Computed values

LiUO₂(AsO₄)·4H₂O (space group P4/n, No. 85), negative charge carriers (e⁻)
functional: HSE06 + spin-orbit coupling
remark: The electrons are so heavy that they may hop rather than move in bands, which the calculation assumes
thermopower at 900 K for a doping level of 1e+18 cm⁻³: -857 uV/K
thermopower at 900 K for a doping level of 1e+19 cm⁻³: -658 uV/K
thermopower at 900 K for a doping level of 1e+20 cm⁻³: -460 uV/K
thermopower at 900 K for a doping level of 1e+21 cm⁻³: -260 uV/K